orthorhombic MgMnTa2Se6 [No. 44]; r2SCAN+rVV10; cell volume V (Z = 12): 2600 Å³; volume per atom: 21.67 Å³